DFT results

Compound & Space group & System & Theory & Remark & Result \\
\hline
Nb3ZnC & Cmcm & - & r2SCAN & - & absorption of a small sphere in water (400 to 700 nm) 13 μm²/μm³; absorption of a small sphere in water (700 to 1350 nm) 4.6 μm²/μm³ \\
amorphous Ge27As20Te53 (at.%) & - & - & r2SCAN+rVV10 & a learned potential made the glass; this method failed its lab check; its conductivities tend to be low & Allen-Feldman thermal conductivity (100 K) 0.129 W/(m K); Allen-Feldman thermal conductivity (150 K) 0.134 W/(m K); Allen-Feldman thermal conductivity (200 K) 0.136 W/(m K); Allen-Feldman thermal conductivity (250 K) 0.137 W/(m K); Allen-Feldman thermal conductivity (400 K) 0.138 W/(m K); Allen-Feldman thermal conductivity (500 K) 0.139 W/(m K) \\
CdIn4Sb4S & R3m & - & r2SCAN+rVV10 & - & interband ε2 (3 eV) 9.9; interband ε2 (5 eV) 9.3 \\
ScHf2NiIr2Al3 & Amm2 & - & r2SCAN & - & interband ε2 (0.5 eV) 71; interband ε2 (0.75 eV) 36; interband ε2 (1 eV) 18; interband ε2 (1.25 eV) 24; interband ε2 (1.5 eV) 29; interband ε2 (2 eV) 17 \\
Bi2SbSe5 & C2/m & - & r2SCAN+rVV10 & - & volume 28.3 Å³ per atom \\
Ag2PbZrF8 & Pmmm & - & r2SCAN & - & electron mass (along a) 1.4 m_e; electron mass (along c) 1.6 m_e; electron mass (along b) 2.0 m_e \\
infinite-layer LaNiO2 & - & K(La) center, 1 of 8 replaced & PBEsol+DMFT & - & largest lasting moment of a d shell in the paramagnet 0.531 μB; largest instantaneous moment of a d shell 1.046 μB \\
YMgSb & I4/mmm & - & r2SCAN+rVV10 & - & states at the Fermi level per eV per atom of its element (Y 4d) 0.73; states at the Fermi level per eV per atom of its element (Sb 5s) 0.010; states at the Fermi level per eV per atom of its element (Sb 5p) 0.088 \\